At the r2SCAN+SOC level, K2SeI4 [I4/mmm] (+1.12% shear strain between [001] and [110]) shows a strain energy of 0.061 meV per atom and a stress in shear of 0.040 GPa.
At the EAM (force field) level, PdPt5Ag2 [Immm, orthorhombic] (+1.6% uniaxial strain along [001]) shows a strain energy of 1.331 meV per atom and a uniaxial stress (+ tensile, − compressive) of 1.740 GPa.
At the PET-MAD-S 1.6 (machine-learned potential) level, TiNbMo14 [Cmmm, orthorhombic] (+3% uniaxial strain along [001]) shows a strain energy of 10.06 meV per atom and a uniaxial stress (+ tensile, − compressive) of 6.868 GPa.
At the SevenNet-0 (machine-learned potential) level, Cd3HgS4 [R3m, rhombohedral] (+3% biaxial strain in the (11-20) plane, other dimensions held) shows a strain energy of 15.25 meV per atom and a direction-averaged in-plane stress σip (positive for tension) of 2.963 GPa.
At the r2SCAN level, Rb2MgCdF6 [Fm-3m] (+1.5% biaxial strain in the (001) plane) shows a strain energy of 2.923 meV per atom and a direction-averaged in-plane stress σip (positive for tension) of 2.006 GPa.
At the PET-OMAD-S+D3(BJ) (machine-learned potential) level, Ga2TeSe [P-6m2, hexagonal] (+2.4% uniaxial strain along [11-20], other dimensions held) shows a strain energy of 3.678 meV per atom and a uniaxial stress (+ tensile, − compressive) of 1.885 GPa.
According to PBEsol, HfZrAg8 [C2/m] (+3.6% uniaxial strain along [100]) (remark: doubtful) has a strain energy of 7.454 meV per atom.
According to PET-OMat-S (machine-learned potential), InAl2N3 [P-3m1, trigonal] (+1.6% uniaxial strain along [11-20]) has a strain energy of 2.680 meV per atom and a uniaxial stress (+ tensile, − compressive) of 5.399 GPa.
According to LDA, B2NP [P3m1, trigonal] (+2% biaxial strain in the (10-10) plane) has a strain energy of 12.36 meV per atom and a direction-averaged in-plane stress σip (positive for tension) of 11.56 GPa.
At the PET-OMat-S+D3(BJ) (machine-learned potential) level, wolframite-type MgWO4 [P2/c] (+3.38% shear strain between [100] and [010]) shows a strain energy of 2.585 meV per atom and a stress in shear of 2.201 GPa.
According to vdW-DF, SiGe4C3 [I-42m, tetragonal] (+4.5% biaxial strain in the (100) plane, other dimensions held) has a strain energy of 47.47 meV per atom and a direction-averaged in-plane stress σip (positive for tension) of 9.714 GPa.
At the SevenNet-l3i5 (machine-learned potential) level, Co5Pd [P4/mmm, tetragonal] (+3% biaxial strain in the (110) plane, other dimensions held) shows a strain energy of 24.50 meV per atom and a direction-averaged in-plane stress σip (positive for tension) of 10.74 GPa.
At the r2SCAN level, Cs3TeO4F [P-43m, cubic] (+1.5% biaxial strain in the (111) plane) shows a strain energy of 1.484 meV per atom and a direction-averaged in-plane stress σip (positive for tension) of 0.587 GPa.
At the HSE06 level, Hf2Ge [I4/mcm] (-1.6% biaxial strain in the (110) plane) (remark: doubtful) shows a strain energy of 8.986 meV per atom.
At the r2SCAN+D3(BJ) level, Cs2MoO2S2 [C2/c, monoclinic] (-1.2% biaxial strain in the (001) plane) shows a strain energy of 0.998 meV per atom and a direction-averaged in-plane stress σip (positive for tension) of -0.489 GPa.
According to PET-OMat-S (machine-learned potential), Nb5CrMn4 [P4/mmm, tetragonal] (-4.5% biaxial strain in the (001) plane, other dimensions held) has a strain energy of 102.8 meV per atom and a direction-averaged in-plane stress σip (positive for tension) of -27.91 GPa.
According to PET-OMat-S+D3(BJ) (machine-learned potential), ZnIn2SnN4 [I-4, tetragonal] (+6.75% shear strain between [100] and [001]) has a strain energy of 18.32 meV per atom and a stress in shear of 5.902 GPa.
According to optPBE-vdW, orthorhombic silicon disulfide (+3% uniaxial strain along [100]) has a strain energy of 0.338 meV per atom and a uniaxial stress (+ tensile, − compressive) of 0.177 GPa.
According to PET-MAD-S 1.6 (machine-learned potential), YScV2O8 [I-4, tetragonal] (+0.75% biaxial strain in the (001) plane) has a strain energy of 1.123 meV per atom and a direction-averaged in-plane stress σip (positive for tension) of 2.130 GPa.
According to PBEsol, Mn2Ga3 [P-3m1, trigonal] (-2.4% biaxial strain in the (0001) plane) has a strain energy of 17.77 meV per atom and a direction-averaged in-plane stress σip (positive for tension) of -8.681 GPa.
At the PET-OMat-S (machine-learned potential) level, Sr3RuFe2O9 [P-3m1, trigonal] (+1% biaxial strain in the (11-20) plane, other dimensions held) shows a strain energy of 2.287 meV per atom and a direction-averaged in-plane stress σip (positive for tension) of 2.887 GPa.
According to MACE-MPA-0 (machine-learned potential), beta-cristobalite silicon dioxide [I-42d, tetragonal] (+1.6% biaxial strain in the (001) plane, other dimensions held) has a strain energy of 1.256 meV per atom and a direction-averaged in-plane stress σip (positive for tension) of 0.793 GPa.
According to PET-OMat-S (machine-learned potential), Ag2B2SeTe3 [C2, monoclinic] (+3% biaxial strain in the (001) plane, other dimensions held) has a strain energy of 14.83 meV per atom and a direction-averaged in-plane stress σip (positive for tension) of 3.231 GPa.
According to r2SCAN, Ag2CdSiSSe3 [Cm, monoclinic] (+2% biaxial strain in the (001) plane) has a strain energy of 3.135 meV per atom and a direction-averaged in-plane stress σip (positive for tension) of 1.000 GPa.
At the PBEsol level, CdZnS2 [P-4m2, tetragonal] (+1.6% uniaxial strain along [001], other dimensions held) shows a strain energy of 1.253 meV per atom and a uniaxial stress (+ tensile, − compressive) of 1.453 GPa.
According to PET-MAD-S 1.6+D3(BJ) (machine-learned potential), FrTl2NbS4 [I-42m] (-1.6% uniaxial strain along [110]) has a strain energy of -1.103 meV per atom and a uniaxial stress (+ tensile, − compressive) of 0.181 GPa.
At the r2SCAN level, Be2Zn3Se4Te [R3m, rhombohedral] (-3% biaxial strain in the (11-20) plane) shows a strain energy of 16.93 meV per atom and a direction-averaged in-plane stress σip (positive for tension) of -4.263 GPa.
At the GFN1-xTB (tight binding) level, Si [Ia-3] (+1% biaxial strain in the (111) plane, other dimensions held) shows a strain energy of 1.958 meV per atom and a direction-averaged in-plane stress σip (positive for tension) of 1.481 GPa.
At the r2SCAN level, Si5C3Ge2 [I-4m2] (+0.8% biaxial strain in the (001) plane) (remark: doubtful) shows a strain energy of 1.097 meV per atom.
At the PET-OMAD-S (machine-learned potential) level, Sr3Ca3SnS8 [R-3m, rhombohedral] (+3% uniaxial strain along [11-20], other dimensions held) shows a strain energy of 5.738 meV per atom and a uniaxial stress (+ tensile, − compressive) of 2.311 GPa.
At the SevenNet-0 (machine-learned potential) level, MgZn3Se2Te2 [P3m1, trigonal] (-1.2% biaxial strain in the (0001) plane) shows a strain energy of 2.074 meV per atom and a direction-averaged in-plane stress σip (positive for tension) of -0.988 GPa.
At the SevenNet-0 (machine-learned potential) level, CSi5 [R32] (+1% biaxial strain in the (0001) plane, other dimensions held) shows a strain energy of 2.363 meV per atom and a direction-averaged in-plane stress σip (positive for tension) of 2.265 GPa.